Calculated properties

## double perovskite LiBa2ReO6 (Fm-3m)
r²SCAN results
net moment: 0.00 μB/formula unit